First-principles data

* BaAl4 (I4/mmm): DFT (PBEsol) cell volume 229.3 Å³, number of formula units Z 2
* LaNiAs (#194): DFT-LDA cell volume 116.6 Å³, number of atoms in the cell 6, volume per atom 19.44 Å³
* YCuSi (P63/mmc): DFT (r2SCAN) volume of the conventional unit cell (Z = 2) 111.7 Å³
* InGa2Al3As4Sb2 (#8): PET-OMAD-S (machine-learned potential) unit cell volume (Z = 2) 614.8 Å³, volume per atom 25.61 Å³
* ScFeSi (#62): DFT (PBEsol) unit cell volume 170.5 Å³, number of formula units Z 4, volume per atom 14.21 Å³
* spinel magnesium orthosilicate: optB88-vdW unit cell volume 540.6 Å³, number of formula units Z 8
* Sb2TeSe (R-3m): DFT (PBEsol) unit cell volume (hexagonal axes) 327.4 Å³, number of formula units Z 3
* CuF4 (Cmce): DFT (r2SCAN) unit cell volume 235.8 Å³, number of atoms in the cell 20, volume per atom 11.79 Å³